Computed values

Pd3P in contact with c-BN(110) by r2SCAN with HSE06 band edges (remark: this method failed its lab check) -> n-type SBH 3.04 eV, p-type SBH 2.74 eV
AlB2-type yttrium disilicide (10-11)/SnF3(111) by r2SCAN+rVV10 with HSE06 band edges (remark: this method failed a lab check: a barrier's change between two metals on one substrate) -> n-type SBH 0.906 eV, p-type SBH 3.07 eV
the interface of NiSi2(110) on Si(110) by r²SCAN (remark: an idealized interface; this method failed its lab check) -> Schottky barrier height for electrons 0.33 eV, barrier height for hole injection from the contact 0.45 eV
molybdenum mononitride (10-10)/orthorhombic strontium zirconate (010), coincidence cell 2 by r2SCAN+rVV10 with HSE06 band edges (remark: this method failed a lab check: a barrier's change between two metals on one substrate) -> n-type SBH 1.39 eV, p-type SBH 3.92 eV
titanium aluminum carbide 312 (0001)/barium aluminate (0001) by r2SCAN+rVV10 with HSE06 band edges (remark: this method failed a lab check: a barrier's change between two metals on one substrate) -> n-type SBH 0.82 eV, p-type SBH 4.81 eV
iron(110) on zirconia(−111) (baddeleyite type) by r2SCAN+rVV10 with HSE06 band edges -> n-type SBH 1.38 eV
platinum(001) on fluorite-structured strontium fluoride (110) by r2SCAN+rVV10 with HSE06 band edges -> n-type SBH 4.88 eV
Im-3m Nb(100) on I4/mmm Ca4P2O(001) by r2SCAN+rVV10 with HSE06 band edges (remark: this method failed a lab check: a barrier's change between two metals on one substrate) -> n-type SBH -0.129 eV, p-type SBH 2.16 eV
silver(100)/barium tungstate (001) by r2SCAN+rVV10 with HSE06 band edges (remark: this method failed a lab check: a barrier's change between two metals on one substrate) -> n-type SBH 1.72 eV, p-type SBH 4.50 eV
chrome carbide (001)/calcium telluride (100) by r2SCAN+rVV10 with HSE06 band edges (remark: this method failed a lab check: a barrier's change between two metals on one substrate) -> n-type SBH 0.431 eV, p-type SBH 1.59 eV
NiGe on CdTe(001) by r2SCAN with HSE06 band edges (remark: this method failed a lab check: a barrier's change between two contacts on one III–V crystal; this method failed a lab check: a barrier's change between two nitrides or other such compounds on Si or Ge) -> n-type SBH 0.54 eV, p-type SBH 0.70 eV
Ni3Sn4 in contact with SiGe(100) by r2SCAN with HSE06 band edges (remark: this method failed its lab check) -> n-type SBH 0.75 eV, p-type SBH 0.29 eV